{"compound": "Li3AlH6", "space_group": "R-3", "method": "r²SCAN+rVV10", "modulus of elasticity in shear [GPa]": 26, "elastic modulus (E) [GPa]": 64}